Computed values

Calculations on Ag₂InSn [Amm2] with GGA-PBEsol yield a cell volume (8 atoms) of 166.9 Å³.
With MACE-MPA-0 (machine-learned potential), we obtain for Lu₂S₃ [R3̄] a cell volume (hexagonal axes) of 730.0 Å³ and a number of atoms in the cell of 30.
Calculations on RuPt [P4/mmm] with HSE yield a cell volume of 28.31 Å³, a number of formula units Z of 1 and a volume per atom of 14.16 Å³.
Calculations on B5N2P3 [Imm2] with GFN1-xTB (tight binding) yield a cell volume (Z = 2) of 186.5 Å³.
Calculations on Rb₂CuSb [Cmcm] with HSEsol yield a cell volume (16 atoms) of 563.4 Å³ and a volume per atom of 35.21 Å³.
Calculations on Mg₂PtRhCu₄ [I4/mmm] with PET-OMat-S (machine-learned potential) yield a cell volume (16 atoms) of 220.6 Å³.
Calculations on NdB₄ [P4/mbm] with PET-OMat (a learned potential that was trained on PBE), at its own relaxed structure and not DFT's yield a cell volume of 215.8 Å³ and a number of atoms in the cell of 20.
Calculations on URu₂Si₂ [I4/mmm] with BEEF-vdW yield a cell volume of 167.1 Å³ and a number of atoms in the cell of 10.